With r2SCAN+rVV10, we obtain for amorphous Si-Na-Zr-O (cation ratio Si:Na:Zr = 54:30:16) (remark: a learned potential made the glass; this method failed its lab check; its conductivities tend to be low) a Allen-Feldman thermal conductivity (600 K) of 0.815 W/(m K).

With r2SCAN+rVV10, we obtain for amorphous Ta-Si-Te-O (cation ratio Ta:Si:Te = 64:30:6) (remark: a learned potential made the glass; this method failed its lab check; its conductivities tend to be low) a Allen-Feldman thermal conductivity (600 K) of 0.721 W/(m K).

With r2SCAN+rVV10, we obtain for amorphous Si$_{17.7}$O$_{58.9}$Pb$_{23.4}$ (remark: a learned potential made the glass; this method failed its lab check; its conductivities tend to be low) a Allen-Feldman thermal conductivity (600 K) of 0.450 W/(m K).

Calculations on amorphous Si-P-Mg-K-O (cation ratio Si:P:Mg:K = 75:11:8:6) with r2SCAN+rVV10 (remark: a learned potential made the glass; this method failed its lab check; its conductivities tend to be low) yield a Allen-Feldman thermal conductivity (100 K) of 0.417 W/(m K), a Allen-Feldman thermal conductivity (150 K) of 0.574 W/(m K), a Allen-Feldman thermal conductivity (200 K) of 0.684 W/(m K), a Allen-Feldman thermal conductivity (250 K) of 0.764 W/(m K), a Allen-Feldman thermal conductivity (400 K) of 0.908 W/(m K) and a Allen-Feldman thermal conductivity (500 K) of 0.960 W/(m K).

Calculations on amorphous Si$_{36.2}$Y$_{4}$O$_{22.1}$N$_{37.6}$ with r2SCAN+rVV10 (remark: a learned potential made the glass; this method failed its lab check; its conductivities tend to be low) yield a Allen-Feldman thermal conductivity (600 K) of 1.32 W/(m K).

With r2SCAN+rVV10, we obtain for amorphous Si-Sr-Na-O (cation ratio Si:Sr:Na = 55:24:21) (remark: a learned potential made the glass; this method failed its lab check; its conductivities tend to be low) a Allen-Feldman thermal conductivity (600 K) of 0.725 W/(m K).

Calculations on amorphous Sb44S56 with r2SCAN+rVV10 (remark: a learned potential made the glass; this method failed its lab check; its conductivities tend to be low) yield a Allen-Feldman thermal conductivity (100 K) of 0.163 W/(m K), a Allen-Feldman thermal conductivity (150 K) of 0.185 W/(m K), a Allen-Feldman thermal conductivity (200 K) of 0.197 W/(m K), a Allen-Feldman thermal conductivity (250 K) of 0.203 W/(m K), a Allen-Feldman thermal conductivity (400 K) of 0.211 W/(m K) and a Allen-Feldman thermal conductivity (500 K) of 0.213 W/(m K).

With r2SCAN+rVV10, we obtain for amorphous germanium-arsenic-tellurium-selenium (25 at.% Ge, 14 at.% As, 6 at.% Te and 55 at.% Se) (remark: a learned potential made the glass; this method failed its lab check; its conductivities tend to be low) a Allen-Feldman thermal conductivity (600 K) of 0.153 W/(m K).